Calculated properties

TiVInC (No. 186), (11-20) facet, film 6.1 angstroms in thickness
functional: DFT-HSE06
work function: 3.6 eV

Au2Al (Fm-3m), (110) surface, 4.2 Å film
functional: rev-vdW-DF2
work function: 5.0 eV

Ir2Si (No. 62), (011) facet
functional: DFT (LDA)
work function: 5.2 eV

V3Mn2Ru (No. 123), (100) facet, outermost layer Mn2Ru, subsurface 3 V
functional: DFT-r2SCAN
work function: 3.9 eV

V8WGe (No. 88), (210) facet
functional: DFT-r2SCAN
work function: 4.7 eV

V3Sn (No. 223), (100) facet, outermost layer V2Sn, subsurface V
functional: DFT-r2SCAN
work function: 4.3 eV

L12 NbZn3 (Pm-3m), (110) surface, ending in NbZn over 2 Zn
functional: DFT-r2SCAN
work function: 3.9 eV

IrPt3Si4 (No. 6), (001) facet, outermost layer Si, subsurface Pt, Pt, Si, Si and Ir
functional: DFT-r2SCAN
work function: 4.8 eV

RbMg4Mn6O15 (Im-3m), (310) surface, ending in MnO2 (out of Mn2O2) over Mn2O2 (out of Mg2Mn2O2) and Mn2O2
functional: DFT-r2SCAN
work function: 4.8 eV

FeSi-type AuBe, (110) facet, outermost layer a half layer of Be, subsurface AuBe
functional: DFT-r2SCAN
work function: 4.7 eV

NdScGe (I4/mmm), (001) surface
functional: r2SCAN+rVV10
work function: 2.6 eV

Sc2InC (No. 194), (10-12) facet
functional: DFT-r2SCAN
work function: 3.1 eV

FeSi-type manganese monosilicide, (111) facet, outermost layer a half layer of Si, subsurface Mn
functional: DFT-r2SCAN
work function: 4.3 eV

Sr5Bi3 (No. 193), (0001) facet, outermost layer a half layer of Sr, subsurface Sr3Bi3
functional: r2SCAN+rVV10
work function: 2.0 eV

Heusler Cu2TiIn, (331) facet
functional: DFT-r2SCAN
work function: 4.6 eV

rock salt plutonium monoantimonide, (001) facet, film 9.2 angstroms in thickness
functional: DFT-r2SCAN
work function: 4.0 eV